DFT results

crystal  symmetry  functional  result  measured
Ba<sub>6</sub>Rh<sub>2</sub>As  #12  r2SCAN+rVV10  energy above hull 29 meV/atom; cohesive energy 3.61 eV/atom; states at Fermi level 0.49 per eV per atom; unenhanced Sommerfeld coefficient 10.35 mJ/(mol K²); density 5.50 g/cm³  -
Y<sub>2</sub>Ni<sub>3</sub>Zn  #69  DFT (r2SCAN)  energy above hull 77 meV/atom; cohesive energy 4.28 eV/atom; states at Fermi level 0.75 per eV per atom; unenhanced Sommerfeld coefficient 10.62 mJ/(mol K²); density 6.55 g/cm³  -
NbB2  I41/amd  DFT (r2SCAN)  energy above hull 19 meV/atom; cohesive energy 7.01 eV/atom; states at Fermi level 0.33 per eV per atom; unenhanced Sommerfeld coefficient 2.37 mJ/(mol K²); density 6.88 g/cm³  NbB2 (P6/mmm): Sommerfeld coefficient = 2.361 mJ/(mol K²); NbB2 (hexagonal, P6/mmm): cohesive energy = 7.05 eV per atom (atomization energy from thermochemical data at 298 K), density = 6.98 g/cm³
Sr<sub>2</sub>GaGeTe<sub>5</sub>  #36  r2SCAN+rVV10  energy above hull 61 meV/atom; cohesive energy 3.59 eV/atom; states at Fermi level 0.34 per eV per atom; unenhanced Sommerfeld coefficient 7.20 mJ/(mol K²); density 5.58 g/cm³; formation energy with spin-orbit coupling -0.972 eV/atom  -
Mg<sub>3</sub>Ag<sub>5</sub>Sn  #193  DFT (r2SCAN)  energy above hull 77 meV/atom; cohesive energy 2.61 eV/atom; states at Fermi level 0.24 per eV per atom; unenhanced Sommerfeld coefficient 5.22 mJ/(mol K²); density 7.22 g/cm³; formation energy with spin-orbit coupling -0.079 eV/atom  -
Sr<sub>2</sub>Ag<sub>15</sub>Zn<sub>2</sub>  #166  DFT (r2SCAN)  energy above hull 43 meV/atom; cohesive energy 2.70 eV/atom; states at Fermi level 0.33 per eV per atom; unenhanced Sommerfeld coefficient 14.8 mJ/(mol K²); density 8.46 g/cm³  -
Mn<sub>2</sub>Rh  #62  DFT (r2SCAN)  energy above hull 0.0 meV/atom; cohesive energy 4.35 eV/atom; states at Fermi level 0.39 per eV per atom; unenhanced Sommerfeld coefficient 2.76 mJ/(mol K²); density 8.41 g/cm³  -
Li<sub>2</sub>Cu<sub>2</sub>F<sub>5</sub>  #11  DFT (r2SCAN)  energy above hull 80 meV/atom; cohesive energy 3.95 eV/atom; states at Fermi level 0.12 per eV per atom; unenhanced Sommerfeld coefficient 2.61 mJ/(mol K²); density 4.12 g/cm³  -
TiMo<sub>7</sub>  #123  DFT (r2SCAN)  energy above hull 5 meV/atom; cohesive energy 5.60 eV/atom; states at Fermi level 0.49 per eV per atom; unenhanced Sommerfeld coefficient 9.28 mJ/(mol K²); density 9.57 g/cm³  -
BaPt<sub>4</sub>Bi<sub>12</sub>  #204  r2SCAN+rVV10  energy above hull 33 meV/atom; cohesive energy 3.67 eV/atom; states at Fermi level 0.52 per eV per atom; unenhanced Sommerfeld coefficient 20.9 mJ/(mol K²); density 11.55 g/cm³; formation energy with spin-orbit coupling -0.233 eV/atom  -
Zr<sub>3</sub>Ni<sub>8</sub>Cu  #160  DFT (r2SCAN)  energy above hull 26 meV/atom; cohesive energy 5.24 eV/atom; states at Fermi level 0.73 per eV per atom; unenhanced Sommerfeld coefficient 20.6 mJ/(mol K²); density 8.54 g/cm³  -
Y6PdAu5  Cmmm  DFT (r2SCAN)  energy above hull 43 meV/atom; cohesive energy 4.74 eV/atom; states at Fermi level 0.53 per eV per atom; unenhanced Sommerfeld coefficient 15.0 mJ/(mol K²); density 9.87 g/cm³; formation energy with spin-orbit coupling -0.934 eV/atom  -